r2SCAN+SOC predicts that p-type conduction in BaZnGe in P6_3/mmc (remark: The undoped crystal's own electrons and holes change the coefficient by 10 μV/K or more up to 10²¹ per cm³ at 300 K, up to 10²¹ at 600 K and up to 10²¹ at 900 K, and the second set's often at heavier doping and lower temperature too. Those values, of which some even have their sign reversed, hang on the overlap, and on giving electrons and holes the same relaxation time. r2SCAN can close a real gap. HSE06 gives these bands no gap) has a maximum power factor per unit relaxation time (PF/τ) at 600 K of 1.7 ×10¹⁰ W/(m K² s) and a maximum power factor per unit relaxation time (PF/τ) at 900 K of 5.7 ×10¹⁰ W/(m K² s).
HSE06+SOC gives mobile electrons in SnSb2Te4 in R-3m a largest ratio of power factor to scattering time at room temperature with a thermopower of at least 100 μV/K in magnitude of 3.0 ×10¹⁰ W/(m K² s).
r2SCAN+SOC gives mobile electrons in SrNbVO6 in P3 (remark: The electrons are so heavy that they may hop rather than move in bands, which the calculation assumes) a maximum power factor per unit relaxation time (PF/τ) at room temperature of 11 ×10¹⁰ W/(m K² s), a maximum power factor per unit relaxation time (PF/τ) at 600 K of 9.1 ×10¹⁰ W/(m K² s) and a maximum power factor per unit relaxation time (PF/τ) at 900 K of 7.4 ×10¹⁰ W/(m K² s).
HSE06+SOC gives p-type conduction in SrSeO3 in Pnma a maximum power factor per unit relaxation time (PF/τ) at room temperature of 21 ×10¹⁰ W/(m K² s), a maximum power factor per unit relaxation time (PF/τ) at 600 K of 36 ×10¹⁰ W/(m K² s) and a maximum power factor per unit relaxation time (PF/τ) at 900 K of 43 ×10¹⁰ W/(m K² s).
r2SCAN+SOC predicts that electrons in Pb4TiO6 in Cc has a maximum power factor per unit relaxation time (PF/τ) at room temperature of 8.5 ×10¹⁰ W/(m K² s) and a maximum power factor per unit relaxation time (PF/τ) at 600 K of 14 ×10¹⁰ W/(m K² s).
r2SCAN+SOC predicts that p-type conduction in wolframite-type MgMoO4 has a maximum power factor per unit relaxation time (PF/τ) at room temperature of 23 ×10¹⁰ W/(m K² s), a maximum power factor per unit relaxation time (PF/τ) at 600 K of 38 ×10¹⁰ W/(m K² s) and a maximum power factor per unit relaxation time (PF/τ) at 900 K of 40 ×10¹⁰ W/(m K² s).
HSE06+SOC predicts that p-type conduction in WO3 in Cmcm has a maximum power factor per unit relaxation time (PF/τ) at room temperature of 31 ×10¹⁰ W/(m K² s), a maximum power factor per unit relaxation time (PF/τ) at 600 K of 62 ×10¹⁰ W/(m K² s) and a maximum power factor per unit relaxation time (PF/τ) at 900 K of 87 ×10¹⁰ W/(m K² s).
HSE06+SOC gives holes in LiAlTe2 in I-42d a largest ratio of power factor to scattering time at room temperature with a thermopower of at least 100 μV/K in magnitude of 6.7 ×10¹⁰ W/(m K² s).
r2SCAN+SOC predicts that mobile electrons in spinel HgAl2Se4 has a maximum power factor per unit relaxation time (PF/τ) at room temperature of 1.1 ×10¹⁰ W/(m K² s), a maximum power factor per unit relaxation time (PF/τ) at 600 K of 4.1 ×10¹⁰ W/(m K² s) and a maximum power factor per unit relaxation time (PF/τ) at 900 K of 8.7 ×10¹⁰ W/(m K² s).
HSE06+SOC gives p-type conduction in NbO(AsO4) in P4/n a maximum power factor per unit relaxation time (PF/τ) at room temperature of 27 ×10¹⁰ W/(m K² s), a maximum power factor per unit relaxation time (PF/τ) at 600 K of 45 ×10¹⁰ W/(m K² s) and a maximum power factor per unit relaxation time (PF/τ) at 900 K of 53 ×10¹⁰ W/(m K² s).
r2SCAN+SOC gives p-type conduction in LiBa2GaS4 in P2_1/m a maximum power factor per unit relaxation time (PF/τ) at room temperature of 9.2 ×10¹⁰ W/(m K² s), a maximum power factor per unit relaxation time (PF/τ) at 600 K of 20 ×10¹⁰ W/(m K² s) and a maximum power factor per unit relaxation time (PF/τ) at 900 K of 28 ×10¹⁰ W/(m K² s).
r2SCAN+SOC gives holes in beta-SnF2 in P212121 a maximum power factor per unit relaxation time (PF/τ) at room temperature of 5.0 ×10¹⁰ W/(m K² s), a maximum power factor per unit relaxation time (PF/τ) at 600 K of 14 ×10¹⁰ W/(m K² s) and a maximum power factor per unit relaxation time (PF/τ) at 900 K of 24 ×10¹⁰ W/(m K² s).
HSE06+SOC predicts that p-type conduction in ZnBeS2 in Cm has a largest ratio of power factor to scattering time at room temperature with a thermopower of at least 100 μV/K in magnitude of 6.1 ×10¹⁰ W/(m K² s).
HSE06+SOC gives holes in Zr3Pd4As4 in Pm a maximum power factor per unit relaxation time (PF/τ) at room temperature of 1.4 ×10¹⁰ W/(m K² s), a maximum power factor per unit relaxation time (PF/τ) at 600 K of 2.7 ×10¹⁰ W/(m K² s) and a maximum power factor per unit relaxation time (PF/τ) at 900 K of 3.5 ×10¹⁰ W/(m K² s).
r2SCAN+SOC predicts that electrons in In8As7P in F-43m (remark: The undoped crystal's own electrons and holes change the coefficient by 10 μV/K or more up to 10¹⁸ per cm³ at 600 K and up to 10¹⁸ at 900 K, and the second set's often at heavier doping and lower temperature too. Those values hang on the gap, and on giving electrons and holes the same relaxation time. r2SCAN usually makes a gap too narrow. HSE06 gives these bands a gap of 0.47 eV) has a maximum power factor per unit relaxation time (PF/τ) at room temperature of 0.46 ×10¹⁰ W/(m K² s), a maximum power factor per unit relaxation time (PF/τ) at 600 K of 1.5 ×10¹⁰ W/(m K² s) and a maximum power factor per unit relaxation time (PF/τ) at 900 K of 3.2 ×10¹⁰ W/(m K² s).
HSE06+SOC gives holes in CdBeS2 in I-42d a largest ratio of power factor to scattering time at room temperature with a thermopower of at least 100 μV/K in magnitude of 15 ×10¹⁰ W/(m K² s).
HSE06+SOC predicts that mobile electrons in Al4B6O15 in R3 has a maximum power factor per unit relaxation time (PF/τ) at room temperature of 3.2 ×10¹⁰ W/(m K² s), a maximum power factor per unit relaxation time (PF/τ) at 600 K of 8.6 ×10¹⁰ W/(m K² s) and a maximum power factor per unit relaxation time (PF/τ) at 900 K of 15 ×10¹⁰ W/(m K² s).
HSE06+SOC predicts that p-type conduction in Ca2Bi2O2S3 in C2/m has a largest ratio of power factor to scattering time at 600 K with a thermopower of at least 100 μV/K in magnitude of 14 ×10¹⁰ W/(m K² s).
HSE06+SOC gives electrons in Al2AsP in P-4m2 a largest ratio of power factor to scattering time at room temperature with a thermopower of at least 100 μV/K in magnitude of 2.3 ×10¹⁰ W/(m K² s), a largest ratio of power factor to scattering time at 600 K with a thermopower of at least 100 μV/K in magnitude of 11 ×10¹⁰ W/(m K² s) and a largest ratio of power factor to scattering time at 900 K with a thermopower of at least 100 μV/K in magnitude of 27 ×10¹⁰ W/(m K² s).
HSE06 predicts that mobile electrons in DyAl3(BO3)4 in R32 has a maximum power factor per unit relaxation time (PF/τ) at room temperature of 13 ×10¹⁰ W/(m K² s), a maximum power factor per unit relaxation time (PF/τ) at 600 K of 20 ×10¹⁰ W/(m K² s) and a maximum power factor per unit relaxation time (PF/τ) at 900 K of 19 ×10¹⁰ W/(m K² s).
r2SCAN+SOC predicts that mobile electrons in SrCuSbTe3 in P2_1/m (remark: The undoped crystal's own electrons and holes change the coefficient by 10 μV/K or more up to 10¹⁸ per cm³ at 600 K and up to 10¹⁹ at 900 K, and the second set's often at heavier doping and lower temperature too. Those values hang on the gap, and on giving electrons and holes the same relaxation time. r2SCAN usually makes a gap too narrow. HSE06 gives these bands a gap of 0.89 eV) has a maximum power factor per unit relaxation time (PF/τ) at room temperature of 4.2 ×10¹⁰ W/(m K² s), a maximum power factor per unit relaxation time (PF/τ) at 600 K of 9.9 ×10¹⁰ W/(m K² s) and a maximum power factor per unit relaxation time (PF/τ) at 900 K of 16 ×10¹⁰ W/(m K² s).
HSE06+SOC gives mobile electrons in BaAgSb in P6_3/mmc a largest ratio of power factor to scattering time at 600 K with a thermopower of at least 100 μV/K in magnitude of 34 ×10¹⁰ W/(m K² s).
r2SCAN+SOC gives holes in Hg4BeSe5 in I-4 (remark: The undoped crystal's own electrons and holes change the coefficient by 10 μV/K or more up to 10¹⁹ per cm³ at 300 K, up to 10¹⁹ at 600 K and up to 10²⁰ at 900 K, and the second set's often at heavier doping and lower temperature too. Those values, of which some even have their sign reversed, hang on the gap, and on giving electrons and holes the same relaxation time. r2SCAN usually makes a gap too narrow. HSE06 gives these bands a gap of 0.50 eV) a maximum power factor per unit relaxation time (PF/τ) at room temperature of 7.6 ×10¹⁰ W/(m K² s), a maximum power factor per unit relaxation time (PF/τ) at 600 K of 25 ×10¹⁰ W/(m K² s) and a maximum power factor per unit relaxation time (PF/τ) at 900 K of 42 ×10¹⁰ W/(m K² s).
r2SCAN+SOC predicts that holes in AgCuAl2S4 in I-42m has a largest ratio of power factor to scattering time at room temperature with a thermopower of at least 100 μV/K in magnitude of 12 ×10¹⁰ W/(m K² s).